Calculated properties

Calculations on TlHoSe2 (space group R-3m) with r²SCAN+rVV10 yield a B0 of 47 GPa.
With r²SCAN, we obtain for orthorhombic MnHfB₄ (space group Pbam, #55) a B0 of 242 GPa.
Calculations on C32H26Mn2N4O10 (space group P-1) with r²SCAN+rVV10 yield a B0 of 20 GPa.
Calculations on orthorhombic AuPt₄Mn₃ (space group Pmmm, #47) with r²SCAN yield a B0 of 187 GPa.
Calculations on tetragonal CrZnMg₃₀O₃₂ (space group P4/mmm, #123) with r²SCAN+U yield a B0 of 167 GPa.
With PBEsol, we obtain for monoclinic Ca₅SrSe₆ (space group C2/m, #12) a B0 of 51 GPa.
Calculations on Cu₄Ca₃Ba₂Tl₂O₁₂ (Tl-2234) with r²SCAN yield a B0 of 107 GPa.
With PET-OMAD-S (machine-learned potential), we obtain for ScPt2Zn (space group P4/mmm) a B0 of 158 GPa.
Calculations on monoclinic Ba₅Sb₄Te₃ (space group C2/m, #12) with r²SCAN+rVV10 yield a B0 of 31 GPa.
Calculations on tetragonal ZnZr₃Hf₂ (space group P4/mmm, #123) with r²SCAN yield a B0 of 100 GPa.
With r²SCAN, we obtain for orthorhombic PdIrMg₄La₂ (space group Amm2, #38) a B0 of 60 GPa.
Calculations on rhombohedral Ru₂Ba₆ON₆ (space group R3̄, #148) with r²SCAN yield a B0 of 58 GPa.
With r²SCAN, we obtain for rhombohedral Zn₁₅Mg₂Sr₂ (space group R3̄m, #166) a B0 of 66 GPa.
With r²SCAN, we obtain for Sc6Ge2SeS3 (space group C2/m) a B0 of 90 GPa.
With r²SCAN, we obtain for Ti29N31 (space group P-1) a B0 of 282 GPa.
Calculations on tetragonal GaAg₂BS₄ (space group I4̄, #82) with r²SCAN yield a B0 of 81 GPa.
Calculations on tetragonal HgPdAs (space group I4/mmm, #139) with PBEsol yield a B0 of 95 GPa.
Calculations on trigonal Cr₂MnBaO₈ (space group P3̄m1, #164) with r²SCAN+U yield a B0 of 62 GPa.
Calculations on cubic PtHf₃ (space group Pm3̄n, #223) with r²SCAN yield a B0 of 153 GPa.
With r²SCAN, we obtain for tetragonal AuCu₄ (space group I4/m, #87) a B0 of 161 GPa.
With r²SCAN, we obtain for triclinic W₁₂RhAl₇O₄₈ (space group P1, #1) a B0 of 42 GPa.
Calculations on BaSrAg4S4 (space group C2/m) with HSE12 yield a B0 of 56 GPa.
Calculations on monoclinic PtIr₅Rh₄ (space group C2/m, #12) with r²SCAN yield a B0 of 328 GPa.
With r²SCAN, we obtain for orthorhombic Ga₄Pt₂ScCa (space group Amm2, #38) a B0 of 107 GPa.